First-principles data

| Formula | Space group | Method | Result |
|---|---|---|---|
| tetragonal Mn₂Ni₃AuIn₂ | P4̄m2, #115 | r2SCAN | conventional cell volume (8 atoms) 117.8 Å³ |
| hexagonal SrGa₂ | P6/mmm, #191 | r2SCAN | conventional cell volume 77.01 Å³; number of formula units Z 1 |
| hexagonal ZrSe | P6₃/mmc, #194 | r2SCAN | conventional cell volume 79.94 Å³; number of formula units Z 2; volume per atom 19.99 Å³ |
| trigonal K₂BaO₂ | P3̄m1, #164 | r2SCAN | conventional cell volume 106.1 Å³; number of formula units Z 1 |
| A15 V₃Sb | - | HSE06 | conventional cell volume (Z = 2) 115.9 Å³ |
| orthorhombic CaCr₂S₄ | Pnma, #62 | r2SCAN | conventional cell volume 502.6 Å³; number of atoms in the cell 28 |
| orthorhombic ErHf₂Zr | Pmm2, #25 | PET-OMat-S (machine-learned potential) | conventional cell volume (4 atoms) 96.64 Å³ |
| orthorhombic Cs₂SiP₂ | Ibam, #72 | r2SCAN | conventional cell volume (20 atoms) 668.8 Å³ |